DFT results

Ge$_{5}$Si$_{8}$Sn$_{3}$ (P1), neutral Si vacancy (site 3 of 8), 32 atoms per supercell | DFT (r2SCAN) | mean radial displacement of the defect's first coordination shell (positive outward): -0.615 angstrom | maximum change in position of a host atom: 2.402 angstrom
Ag$_{3}$HfTi$_{2}$ (P4/mmm), using the HfTi$_{2}$Zn$_{3}$ cell parameters | optB88-vdW | electronic DOS in a window of about ±0.2 eV centered on the Fermi energy: 1.049 states/eV per atom | spin polarisation of the electronic states near the Fermi level: 10.75 % | maximum site-projected spin moment: 0.701 Bohr magnetons